Calculated properties

Formula  Space group  Case  Theory  Remark  Result
orthorhombic CrRh  Cmmm  -  DFT-r2SCAN  -  formation energy -0.15 eV atom⁻¹
CsCl-type BiTh  -  -  SOGGA11  -  D(E) averaged from about 0.2 eV below to about 0.2 eV above E_F 0.991 states/eV per atom; average v_F 3.984 10⁵ m/s; arithmetic mean of the Voigt and Reuss shear moduli 24.71 GPa; Young's modulus (Voigt–Reuss–Hill average) 67.32 GPa; c11 97.65 GPa; c12 73.31 GPa
tetragonal ordered Mg0.5Hg0.5Se  I-42d  -  DFT-HSE06  -  theoretical direct gap E_g^dir 1.65 eV; theoretical E_g^SOC 1.54 eV
orthorhombic AgBaLaS2Te  Cmcm  -  HSE06+SOC  -  intrinsic thermopower at 900 K with a scattering rate proportional to the density of states -168 uV/K
monoclinic C10H9NO  P21  -  r²SCAN+rVV10  -  average QTAIM atomic volume of C 9.7 Å^3; average QTAIM atomic volume of H 5.9 Å^3; average QTAIM atomic volume of O 18.3 Å^3; average QTAIM atomic volume of N 22.5 Å^3
monoclinic Cd2S2Se3TeZn4  Cm  -2% axial strain in the [001] direction  DFT-r2SCAN  -  theoretical minimum vertical band gap 1.368 eV
hexagonal GeY2  P-62m  -  DFT-r2SCAN  -  net magnetic moment μ 0.66 Bohr magnetons per atom
ScAlO3  R-3  at 600 K  DFT-r2SCAN  -  3rd-order/2nd-order force ratio in percent for thermal displacements with classical statistics 17; percentage share of four-phonon interactions in the scattering of heat-conducting phonons 7; off-diagonal contribution to lattice thermal conductivity in percent 14
monoclinic C4H3N2O3PZn  P21/c  -  r²SCAN+rVV10  -  ΔE_hull 222 meV per atom; cohesion energy 5.06 eV atom⁻¹; theoretical density 2.53 g/cm³
orthorhombic Ge2N2O  Cmc21  vacant O site  r²SCAN with HSE06 band edges  -  E_ZPL (electron capture, initial charge +2) 3.02 eV; relaxation energy for electron capture in charge state +2 2.08 eV; average phonon energy ⟨ħω⟩ for electron trapping at a defect of charge +2 31 meV; lower-bound Huang-Rhys factor for capture of an electron by the defect with charge +2 68.0; classical ΔE_b for nonradiative electron capture at charge +2 0.11 eV; free-to-bound emission peak (radiative electron capture, initial q = +2) 0.94 eV
Ti3Co3GeSi2  P-6  -  DFT-r2SCAN  -  unit-cell parameter a 6.037 Å; c-axis lattice parameter 3.695 Å; theoretical density 6.396 g/cm³; average nearest-neighbor distance 2.404 Å
triclinic C18H22N4O8  P-1  -  r²SCAN+rVV10  -  ΔE_hull 232 meV per atom; cohesion energy 4.80 eV atom⁻¹; theoretical density 1.54 g/cm³
Mg3Nb2O8  Cmce  holes  HSE06+SOC  -  absolute Seebeck coefficient S(T = 900 K) at doping level N = 1e+18 cm⁻³ 818 uV/K; absolute Seebeck coefficient S(T = 900 K) at doping level N = 1e+19 cm⁻³ 619 uV/K; absolute Seebeck coefficient S(T = 900 K) at doping level N = 1e+20 cm⁻³ 421 uV/K; absolute Seebeck coefficient S(T = 900 K) at doping level N = 1e+21 cm⁻³ 221 uV/K
D03 AlCu3  -  -1% equibiaxial strain in (111)  EAM (force field)  -  strain energy per atom 1.962 meV per atom; average in-plane normal stress (+ tensile, − compressive) -2.403 GPa
Er2Co2Al  Immm  -  DFT-r2SCAN  metallic, and in good metals electrons carry most of the heat  bulk-to-shear modulus ratio 2.63; longitudinal wave speed c_L 3.94 km s⁻¹; v_t 1.98 km s⁻¹; v_m 2.22 km s⁻¹; Debye temperature (Θ_D) 252 K; lower limit of lattice thermal conductivity 0.64 W m-1 K-1
orthorhombic Cu10Ga34Ta7  Cmmm  -  DFT-r2SCAN  -  N(E_F) including spin-orbit coupling 0.23 per eV per atom
monoclinic Mg2Na3O6Ru  C2/m  -  DFT-r2SCAN  -  K_0 112 GPa
cubic magnesium aluminate (100)/tetragonal barium molybdate (001) stack  -  -  r²SCAN+rVV10  -  shortest nearest-neighbor distance across the interface 1.86 Å
orthorhombic HfLa2N5V  Cmc21  (100) facet, HfLa2N5V termination above HfLa2N5V, from the bulk band edges  DFT-r2SCAN  -  E_vac − E_CBM 2.32 eV
calcite-type vanadium borate  -  -  r²SCAN+U shifted to the HSE06 gap  -  n(E ⊥ c) at 589 nm 2.06; c-axis refractive index at 589 nm 2.01
tetragonal rhodium aluminide  P4/mmm  -  MACE-MPA-0 (machine-learned potential)  -  cell volume per atom 13.5 Å^3/atom
hexagonal CuPd2  P63/mmc  -  DFT-r2SCAN  -  plasma frequency ω_p 4.27 eV; rms band velocity at the Fermi level 2.86 ×10⁵ m/s; ρ·λ 10.3 ×10⁻¹⁶ Ω m²; minimum plasma frequency 3.45 eV; Drude plasma energy (maximum over directions) 5.56 eV; best-axis ρλ 5.90 ×10⁻¹⁶ Ω m²
orthorhombic PdPt5  Cmmm  strained +3% in shear between [001] and [100]  DFT-PBEsol  without LO-TO splitting  maximum zone-center phonon frequency (no LO-TO splitting) 210 cm⁻¹
monoclinic Ge2NiPt  P21/m  -  DFT-HSE06  -  formation energy -0.35 eV atom⁻¹